Pd5ZnP [P4/mmm] by r²SCAN => entropy of lattice vibrations at 50 K 27.3 J/(mol K), entropy of lattice vibrations at 100 K 86.8 J/(mol K), entropy of lattice vibrations at 200 K 182.0 J/(mol K), entropy of lattice vibrations at 298 K 245.7 J/(mol K), entropy of lattice vibrations at 600 K 364.0 J/(mol K), entropy of lattice vibrations at 1000 K 452.9 J/(mol K)
Cu3Sn-based alloy with site fractions of 3/30 Co on the Cu sublattice and 5/10 Zn on the Sn sublattice by r²SCAN => relative formation volume -6.44 %, formation energy -0.00174 eV/atom, energy above competing phases 0.038 eV/atom
MgRh2Cu [P4/mmm] by r²SCAN => energy above hull (E_hull) 80 meV atom⁻¹, cohesive energy 4.29 eV/atom, total DOS at the Fermi energy 0.71 per eV per atom, γ_bare 6.68 mJ/(mol K²), ρ 8.98 g/cc
Li3Ce3PuS8 [R-3m] by r²SCAN => energy above hull (E_hull) 49 meV atom⁻¹, cohesive energy 4.91 eV/atom, total DOS at the Fermi energy 0.92 per eV per atom, γ_bare 32.5 mJ/(mol K²), ρ 4.41 g/cc, SOC-corrected formation energy -2.011 eV/atom